Computed values

| compound | symmetry | functional | vib. free energy (50 K) [meV/atom] | vib. free energy (100 K) [meV/atom] | vib. free energy (200 K) [meV/atom] | vib. free energy (298 K) [meV/atom] | vib. free energy (600 K) [meV/atom] | vib. free energy (1000 K) [meV/atom] |
|---|---|---|---|---|---|---|---|---|
| CrO(PO4) | Pnma | r2SCAN+U | 94 | 93 | 85 | 72 | 1 | -145 |